Computed values

crystal	space group	theory	result
Ba4Ru3O10	Cmce	MS2	unit cell volume 997.6 Å³; number of formula units Z 4; volume per atom 14.67 Å³
cubic CaNbO3	-	r2SCAN	unit cell volume (Z = 1) 63.85 Å³
BaCe2Rh6	P-3m1, No. 164	PBE	unit cell volume 340.2 Å³; number of formula units Z 2
Cu9In2Ge	P4/mmm, No. 123	MACE-MPA-0 (machine-learned potential)	unit cell volume (12 atoms) 166.4 Å³
LiCoAlF6	P42nm, No. 102	r2SCAN+U	unit cell volume 185.0 Å³; number of atoms in the cell 18
Zr4ZnGa10Al	Pmm2, No. 25	r2SCAN+rVV10	unit cell volume (Z = 1) 268.8 Å³
VNiRhGa	I-4m2, No. 119	r2SCAN	unit cell volume (Z = 2) 102.0 Å³
AcThB2C2	C2/m, No. 12	r2SCAN	unit cell volume (Z = 4) 406.3 Å³; volume per atom 16.93 Å³
CoNi2Ag	R-3m, No. 166	PBEsol	unit cell volume (hexagonal axes) 145.0 Å³; number of atoms in the cell 12; volume per atom 12.08 Å³
Y2HfB6	R-3m, No. 166	PBE	unit cell volume (hexagonal axes, Z = 3) 305.7 Å³
rock-salt GaAs	Fm-3m	GFN1-xTB (tight binding)	unit cell volume 157.0 Å³; number of formula units Z 4; volume per atom 19.62 Å³
EuO	Fm-3m	LAK	unit cell volume 134.5 Å³; number of formula units Z 4; volume per atom 16.81 Å³